DFT results

At the r2SCAN level, the (100) surface of MnCoAl12 (Amm2, No. 38) (half a plane of Al termination above CoAl2) shows a work function of 4.40 eV.
At the r2SCAN level, the (101) surface of Ta2PtBe2 (P4/mbm, No. 127) shows a work function of 4.06 eV.
According to r2SCAN, the (0001) surface of CaIn2 (P63/mmc) (ending in half a plane of Ca over In) has a work function of 2.67 eV.
According to r2SCAN, the (021) surface of Sr2Ni3Ge5 (Ibam, No. 72) (without spin polarization) has a work function of 3.68 eV.
According to r2SCAN, the (01-14) surface of Sc4Hf2Tc3Al3 (P-3m1) has a work function of 4.03 eV.
According to PBEsol, the (11-20) surface of CoPt2Ni (R-3m, No. 166) (8.0 Å thick film) has a work function of 5.03 eV.
At the r2SCAN+rVV10 level, the (101) surface of Y2ReC2 (Pnma) shows a work function of 3.41 eV.
According to r2SCAN, the (110) surface of Fe4Ni5Zn (Pmmm, No. 47) has a work function of 4.85 eV.